Formula, Method, Remark, Schottky barrier height for electrons [eV], Schottky barrier height for holes [eV]
orthorhombic BaTiO3(010) covered by bcc Nb(110), r²SCAN+rVV10 with HSE06 band edges, this method failed a lab check: a barrier's change between two metals on one substrate, 0.157, 3.36